Computed values

CaEuAu2In4 (Amm2) | DFT (r2SCAN) | energy above hull: 1 meV/atom | cohesive energy: 3.23 eV/atom | states at Fermi level: 0.37 per eV per atom | unenhanced Sommerfeld coefficient: 7.04 mJ/(mol K²) | density: 9.01 g/cm³ | formation energy with spin-orbit coupling: -0.662 eV/atom
NbAg3Se2Te2 (#35) | PET-OMAD-S (machine-learned potential) | lowest optical phonon at the zone centre (negative if imaginary): 39.51 cm⁻¹ | mean linear thermal expansion coefficient at 300 K: 14.07 10⁻⁶/K | mean Grüneisen parameter at 300 K: 0.768 | heat capacity at constant pressure at 300 K: 193.36 J/(mol K) | entropy at 298.15 K: 336.40 J/(mol K)
Sn2Zr6Si (#189) | DFT (r2SCAN) | energy above hull: 0.0 meV/atom | cohesive energy: 5.71 eV/atom | states at Fermi level: 0.37 per eV per atom | unenhanced Sommerfeld coefficient: 7.92 mJ/(mol K²) | density: 6.84 g/cm³ | formation energy with spin-orbit coupling: -0.679 eV/atom
Pt3Ir (#47) | DFT (r2SCAN) | lowest optical phonon at the zone centre (negative if imaginary): 78.36 cm⁻¹ | mean linear thermal expansion coefficient at 300 K: 8.400 10⁻⁶/K | mean Grüneisen parameter at 300 K: 2.701 | heat capacity at constant pressure at 300 K: 102.72 J/(mol K) | entropy at 298.15 K: 161.60 J/(mol K)
AgGaTeS (Cc) | r2SCAN+rVV10 | isochoric heat capacity (50 K): 40.0 J/(mol K) | isochoric heat capacity (100 K): 66.8 J/(mol K) | isochoric heat capacity (200 K): 87.6 J/(mol K) | isochoric heat capacity (298 K): 94.0 J/(mol K) | isochoric heat capacity (600 K): 98.4 J/(mol K) | isochoric heat capacity (1000 K): 99.2 J/(mol K)
Hf2Al3 (Fdd2) | a learned potential, harmonic, on a structure that the potential relaxed and DFT didn't | ratio of the lowest phonon gap's upper edge to its lower (1 if there is no gap) by a learned potential: 1.4 | zero-point energy by a learned potential: 39.4 meV per atom | vibrational entropy at 298 K by a learned potential: 146.0 J/(mol K)
AuCu2Rb2Br6 (#12) | r2SCAN+rVV10 | energy above hull: 86 meV/atom | cohesive energy: 2.94 eV/atom | states at Fermi level: 0.22 per eV per atom | unenhanced Sommerfeld coefficient: 5.6 mJ/(mol K²) | density: 4.90 g/cm³ | formation energy with spin-orbit coupling: -0.881 eV/atom
Ca3SbP (#51) | r2SCAN+rVV10 | energy above hull: 57 meV/atom | cohesive energy: 3.83 eV/atom | states at Fermi level: 0.02 per eV per atom | unenhanced Sommerfeld coefficient: 0.25 mJ/(mol K²) | density: 3.10 g/cm³ | formation energy with spin-orbit coupling: -1.230 eV/atom
TiZrCuS4 (#74) | DFT (r2SCAN) | energy above hull: 5 meV/atom | cohesive energy: 5.17 eV/atom | states at Fermi level: 0.44 per eV per atom | unenhanced Sommerfeld coefficient: 7.28 mJ/(mol K²) | density: 4.13 g/cm³
Mg4PtAu3 (P4/mmm) | DFT (r2SCAN) | energy above hull: 7 meV/atom | cohesive energy: 3.53 eV/atom | states at Fermi level: 0.27 per eV per atom | unenhanced Sommerfeld coefficient: 5.12 mJ/(mol K²) | density: 10.8 g/cm³ | formation energy with spin-orbit coupling: -0.673 eV/atom
PdInAu (#216) | PBEsol+DMFT | electronic heat capacity coefficient γ: 2.742 mJ/(mol K²)
TiCrB4 (P6/mmm) | DFT (r2SCAN) | energy above hull: 14 meV/atom | cohesive energy: 6.21 eV/atom | states at Fermi level: 0.29 per eV per atom | unenhanced Sommerfeld coefficient: 4.02 mJ/(mol K²) | density: 4.85 g/cm³
WVNbTaTe8 (#8) | PBEsol+DMFT | electronic heat capacity coefficient γ: 37.63 mJ/(mol K²)
Zn2Cu2PtNi2 (#12) | DFT (r2SCAN) | energy above hull: 88 meV/atom | cohesive energy: 3.85 eV/atom | states at Fermi level: 0.57 per eV per atom | unenhanced Sommerfeld coefficient: 9.38 mJ/(mol K²) | density: 11.06 g/cm³ | formation energy with spin-orbit coupling: -0.172 eV/atom
ZnAlPS (Pmm2) | r2SCAN+rVV10, quasi-harmonic to first order, at constant pressure, with the electrons' part, if any | heat capacity at constant pressure at 300 K by r2SCAN: 86.4 J/(mol K)
PdNb3 (#223) | DFT (r2SCAN) | mean linear thermal expansion coefficient at 300 K: 6.646 10⁻⁶/K | mean Grüneisen parameter at 300 K: 1.664 | heat capacity at constant pressure at 300 K: 99.32 J/(mol K) | entropy at 298.15 K: 143.36 J/(mol K)